{"formula": "AgBiS2", "sg": "R-3m", "xc": "GGA-PBEsol", "cell volume V (hexagonal axes) [Å³]": 254.6, "number of atoms in the cell": 12}
{"formula": "HfZrCl₈", "sg": "#2", "xc": "rev-vdW-DF2", "cell volume V [Å³]": 537.3, "number of formula units Z": 2, "volume per atom [Å³]": 26.87}